DFT results

Task: estimate the r2SCAN+rVV10 result for Li3Ce3USe8 (R-3m).
Answer: energy above hull 48 meV/atom, cohesive energy 4.85 eV/atom and density 5.49 g/cm³

Q: What does r2SCAN+rVV10 give for Ni2P2Se3S3 (P1)?
A: The energy above hull is 5 meV/atom, the cohesive energy is 3.77 eV/atom and the density is 4.24 g/cm³.

Task: estimate the r2SCAN+rVV10 result for C9H10O2 (P2_1).
Answer: energy above hull 134 meV/atom, cohesive energy 4.95 eV/atom and density 1.35 g/cm³

Task: estimate the r2SCAN+rVV10 result for ScI2Cl (C2/m).
Answer: energy above hull 21 meV/atom, cohesive energy 3.88 eV/atom, density 3.91 g/cm³ and formation energy with spin-orbit coupling -1.762 eV/atom

Task: estimate the r2SCAN result for ZrMoO5 (C2/c).
Answer: energy above hull 88 meV/atom, cohesive energy 6.35 eV/atom and density 3.84 g/cm³

Q: What does r2SCAN give for SrPdO3 (Cmcm)?
A: The energy above hull is 23 meV/atom, the cohesive energy is 4.49 eV/atom and the density is 6.56 g/cm³.

Q: What does r2SCAN give for Ru2O3F3 (R-3)?
A: The energy above hull is 23 meV/atom, the cohesive energy is 4.46 eV/atom and the density is 5.10 g/cm³.

Experimentally, BaAl2Se4 (P4/nnc) has a density of 4.18 g/cm³ (directly measured density).
Q: What does r2SCAN+rVV10 give for BaAl2Se4 (P4/nbm)?
A: The energy above hull is 0.0 meV/atom, the cohesive energy is 4.45 eV/atom and the density is 4.23 g/cm³.